Calculated properties

* chromium arsenide (CrAs) (P6<sub>3</sub>/mmc): r²SCAN first-neighbor distance r(Cr–As) 2.56 angstrom
* Al20 Ce1 Cr2 (Fd-3m): r²SCAN first-neighbor distance r(Cr–Al) 2.55 angstrom, smallest aluminum–aluminum separation d<sub>min</sub> 2.71 angstrom, first-neighbor distance r(Ce–Al) 3.11 angstrom
* TlBaNpCl6 (P-31c): r²SCAN+U first-neighbor distance r(Np–Cl) 2.76 angstrom, first-neighbor distance r(Ba–Cl) 3.08 angstrom, first-neighbor distance r(Tl–Cl) 3.24 angstrom
* As1 C1 Nb1 Ta1 (P6<sub>3</sub>mc): r²SCAN first-neighbor distance r(Ta–C) 2.21 angstrom, first-neighbor distance r(Nb–C) 2.24 angstrom, first-neighbor distance r(Ta–As) 2.66 angstrom
* Al1 Pd5 Ti1 (P4/mmm): r²SCAN first-neighbor distance r(Pd–Al) 2.49 angstrom, smallest palladium–palladium separation d<sub>min</sub> 2.74 angstrom, first-neighbor distance r(Ti–Pd) 2.74 angstrom
* Mg3ZnGa3 (C2/m): r²SCAN first-neighbor distance r(Zn–Ga) 2.48 angstrom, smallest gallium–gallium separation d<sub>min</sub> 2.52 angstrom, first-neighbor distance r(Mg–Ga) 2.75 angstrom, first-neighbor distance r(Mg–Zn) 2.85 angstrom
* rhombohedral perovskite LaCuO<sub>3</sub>: r²SCAN first-neighbor distance r(Cu–O) 1.95 angstrom, first-neighbor distance r(La–O) 2.46 angstrom
* Ba3 O7 Sr4 (Immm): r²SCAN first-neighbor distance r(Sr–O) 2.52 angstrom, first-neighbor distance r(Ba–O) 2.67 angstrom
* Ba2 Mn1 Se5 Sn1 (Cmc2<sub>1</sub>): r²SCAN+rVV10 first-neighbor distance r(Sn–Se) 2.50 angstrom, first-neighbor distance r(Mn–Se) 2.68 angstrom, first-neighbor distance r(Ba–Se) 3.20 angstrom
* Cr1 O7 Pb2 Te1 (P2<sub>1</sub>/c): r²SCAN first-neighbor distance r(Cr–O) 1.63 angstrom, first-neighbor distance r(Te–O) 1.89 angstrom, first-neighbor distance r(Pb–O) 2.31 angstrom
* Ca3 Ir4 Si4 (Immm): r²SCAN first-neighbor distance r(Ir–Si) 2.33 angstrom, first-neighbor distance r(Ca–Ir) 3.09 angstrom, first-neighbor distance r(Ca–Si) 3.12 angstrom
* Ba9Ga4 (I4/m): r²SCAN first-neighbor distance r(Ba–Ga) 3.40 angstrom
* Br10 Ni1 Sm6 (P-1): r²SCAN+rVV10 first-neighbor distance r(Sm–Ni) 2.66 angstrom, first-neighbor distance r(Sm–Br) 2.85 angstrom
* Np1 Rb5 S6 (C2/m): r²SCAN+rVV10 first-neighbor distance r(Np–S) 2.50 angstrom, first-neighbor distance r(Rb–S) 3.20 angstrom